Calculated properties

Formula & Space group & Method & Remark & Bulk over shear modulus & Longitudinal sound speed [km/s] & Transverse sound speed [km/s] & Mean sound speed [km/s] & Debye temperature [K] & Minimum lattice thermal conductivity [W/(m K)] \\
\hline
SrPt2Cd4 & No. 136 & r2SCAN & metallic, and in good metals electrons carry most of the heat & 3.38 & 3.35 & 1.54 & 1.74 & 185 & 0.46 \\
AgC6F5 & Cmcm & r2SCAN+rVV10 & - & 2.47 & 3.22 & 1.65 & 1.85 & 237 & 0.67 \\
La2Ni2Ge2C & No. 12 & r2SCAN & metallic, and in good metals electrons carry most of the heat & 2.24 & 4.30 & 2.27 & 2.54 & 285 & 0.70 \\
V4Mn3Ru & No. 47 & r2SCAN & metallic, and in good metals electrons carry most of the heat & 1.26 & 5.62 & 3.49 & 3.85 & 482 & 1.2 \\